Crystal, Symmetry, Theory, Result
monoclinic RhCo3, "P21/m, #11", SevenNet-l3i5 (machine-learned potential), cell volume V 95.10 Å³; number of formula units Z 2; volume per atom 11.89 Å³
RbCuZrS3, Cmcm, r²SCAN+D4, cell volume V 537.8 Å³; number of atoms in the cell 24; volume per atom 22.41 Å³
orthorhombic CsCuZrS3, "Cmcm, #63", B3LYP, cell volume V (24 atoms) 613.2 Å³; volume per atom 25.55 Å³
monoclinic ZrSiC2, "Cm, #8", PBE, cell volume V (Z = 10) 491.8 Å³
rhombohedral RbICl2, "R-3m, #166", r²SCAN+rVV10, cell volume V (hexagonal axes) 384.6 Å³; number of formula units Z 3
Ti2CrPt, Fm-3m, PBEsol, cell volume V 226.4 Å³; number of formula units Z 4
monoclinic Na3Ni2PdO6, "C2/m, #12", r²SCAN+U, cell volume V 248.4 Å³; number of formula units Z 2
C8H6N2O2S4, P-1, r²SCAN+D3(BJ), cell volume V (22 atoms) 268.5 Å³